Simulation summary

When Ni6Fe4CoPt in No. 1 is calculated with BEEF-vdW (remark: another spin order may be lower), the magnetic moment per formula unit is 16.68 μB.
We ran r²SCAN+rVV10 on Tl2ZrS3 in No. 11 and found that its magnetic moment per formula unit is 0.00 μB.
We ran rVV10 on C2CuN2S2 in No. 14 (remark: another spin order may be lower) and found that its magnetic moment per formula unit is 1.00 μB.
We ran PBEsol on TiNi2Si2 in No. 127 and found that its magnetic moment per formula unit is 0.11 μB.
We ran r²SCAN+rVV10 on alpha-KNO3 in No. 62 and found that its magnetic moment per formula unit is 0.00 μB.
We ran r2SCAN on Ta2Nb5W5 in C2/m and found that its magnetic moment per formula unit is 0.00 μB.
When ZrNbGa4 in No. 47 is calculated with r2SCAN, the magnetic moment per formula unit is 0.00 μB.
When Cd2Sn7Te10 in P-3m1 is calculated with r2SCAN, the magnetic moment per formula unit is 0.00 μB.
When CaZr2O5 in No. 63 is calculated with r2SCAN, the magnetic moment per formula unit is 0.00 μB.
When KMnTe2 in No. 119 is calculated with HSE06, the magnetic moment per formula unit is 0.00 μB.
We ran r²SCAN+rVV10 on MgIn2S4 in Fd-3m and found that its magnetic moment per formula unit is 0.00 μB.
We ran r²SCAN+rVV10 on KNaBi2Se4 in P2/m and found that its magnetic moment per formula unit is 0.00 μB.
We ran r²SCAN+rVV10 on RbK2Ag3As2 in No. 166 and found that its magnetic moment per formula unit is 0.00 μB.
When Ra2LuAmO6 in No. 225 is calculated with r2SCAN, the magnetic moment per formula unit is 0.00 μB.
We ran r2SCAN on La2Pt2InSnGe2 in No. 71 and found that its magnetic moment per formula unit is 0.00 μB.
We ran r²SCAN+rVV10 on Cs2Te in No. 62 and found that its magnetic moment per formula unit is 0.00 μB.
We ran LDA on RbVCl3 in No. 194 (remark: other calculations of this phase find no net moment) and found that its magnetic moment per formula unit is 2.2 μB.
When ZrI in No. 166 is calculated with optB86b-vdW, the magnetic moment per formula unit is 0.00 μB.
When CaMn2N2 in No. 139 is calculated with r2SCAN, the magnetic moment per formula unit is 0.00 μB.
When Pd6BH2 in No. 12 is calculated with r2SCAN, the magnetic moment per formula unit is 0.00 μB.
When Na2CuO2 in No. 71 is calculated with r²SCAN+U, the magnetic moment per formula unit is 0.00 μB.
When HfTaO3N in No. 14 is calculated with r2SCAN, the magnetic moment per formula unit is 0.00 μB.
We ran r2SCAN on YFe10Si2 in No. 71 and found that its magnetic moment per formula unit is 24.22 μB.
When FeAl2VO6 in No. 146 is calculated with r2SCAN, the magnetic moment per formula unit is 3.0 μB.